compound	symmetry	case	method	remark	result
AgInGeSe4	#82	n-type carriers	HSE06 + spin-orbit coupling	-	highest power factor over relaxation time (with a coefficient of at least 100 microvolt per K, 600 K) 4.9 ×10¹⁰ W/(m K² s); highest power factor over relaxation time (with a coefficient of at least 100 microvolt per K, 900 K) 9.3 ×10¹⁰ W/(m K² s)
BeAs2	#15	p-type transport	HSE06 + spin-orbit coupling	-	highest power factor over relaxation time (300 K) 8.5 ×10¹⁰ W/(m K² s); highest power factor over relaxation time (600 K) 28 ×10¹⁰ W/(m K² s); highest power factor over relaxation time (900 K) 52 ×10¹⁰ W/(m K² s)
Ca4P6N12S	#217	p-type transport	r2SCAN + spin-orbit coupling	-	highest power factor over relaxation time (300 K) 16 ×10¹⁰ W/(m K² s); highest power factor over relaxation time (600 K) 29 ×10¹⁰ W/(m K² s); highest power factor over relaxation time (900 K) 34 ×10¹⁰ W/(m K² s)
SrYCuTe2Se	Cmcm	holes	r2SCAN + spin-orbit coupling	The undoped crystal's own electrons and holes change the coefficient by 10 μV/K or more up to 10¹⁸ per cm³ at 900 K, and the second set's often at heavier doping and lower temperature too. Those values hang on the gap, and on giving electrons and holes the same relaxation time. r2SCAN usually makes a gap too narrow. HSE06 gives these bands a gap of 1.10 eV	highest power factor over relaxation time (with a coefficient of at least 100 microvolt per K, 300 K) 4.6 ×10¹⁰ W/(m K² s)
C12H12F4O8Zn	P-1	electrons	HSE06 + spin-orbit coupling	-	highest power factor over relaxation time (300 K) 6.0 ×10¹⁰ W/(m K² s); highest power factor over relaxation time (600 K) 7.1 ×10¹⁰ W/(m K² s); highest power factor over relaxation time (900 K) 6.4 ×10¹⁰ W/(m K² s)
ordered Cd0.75Zn0.25S	#215	n-type carriers	HSE06 + spin-orbit coupling	-	highest power factor over relaxation time (300 K) 1.7 ×10¹⁰ W/(m K² s); highest power factor over relaxation time (600 K) 4.7 ×10¹⁰ W/(m K² s); highest power factor over relaxation time (900 K) 8.4 ×10¹⁰ W/(m K² s)